Computed values

Q: What does DFT (r2SCAN) give for Ga2Zn3Sr2 in C2/m?
A: The average volume of strontium atoms by Bader partitioning is 21.5 Å^3, the average volume of zinc atoms by Bader partitioning is 22.7 Å^3 and the average volume of gallium atoms by Bader partitioning is 28.9 Å^3.

Task: estimate the DFT (r2SCAN) result for SrZnGaGe2 in I-4m2.
Answer: electronic density of states at the Fermi level N(EF) 0.24 per eV per atom

Q: What does r2SCAN with HSE06 band edges give for a V_O center in Nb3TaLi4O12 in R3 (9b site (0.01, 0.38, 0.47), under growth conditions most favorable to the defect) (remark: further charges may be stable)?
A: The formation energy (charge +2, Fermi level at VBM) is -5.62 eV, the formation energy (charge +1, Fermi level at VBM) is -1.54 eV and the formation energy (charge 0, Fermi level at VBM) is 2.78 eV.

Q: What does hybrid DFT (HSE06) give for Zr3Y4O12 in P-1?
A: The theoretical lowest direct bandgap is 5.89 eV.